Computed values

With DFT-r2SCAN, we obtain for Ba7Sn(BO3)6 (R-3) a mean electron effective mass of 0.72 electron masses.